Simulation summary

At the SevenNet-l3i5 (machine-learned potential) level, Hf4Ni3Zn (space group P4/mmm) shows a unit cell volume of 132.5 Å³, a number of atoms in the cell of 8 and a volume per atom of 16.56 Å³. According to r2SCAN+rVV10, tetragonal LaPdBi₂ (space group P4/nmm) has a cell volume (Z = 2) of 216.6 Å³. At the DFT (PBEsol) level, hexagonal HfCo₃B₂ (space group P6/mmm) shows a unit cell volume of 59.58 Å³ and a number of atoms in the cell of 6. According to r2SCAN meta-GGA, monoclinic Na₃LiGe₂O₆ (space group C2/m) has a unit cell volume of 235.7 Å³ and a number of formula units Z of 2.